Simulation summary

compound, space group, functional, ρ [g/cm3], average nearest-neighbor distance [angstrom], lattice parameter along the a axis [angstrom], avg. distance from P to its 4 NNs [angstrom], avg. distance from Sb to its 4 NNs [angstrom]
cubic In4 P3 Sb1, P-43m, DFT-PBEsol, 5.074, 2.597, 6.042, 2.577, 2.743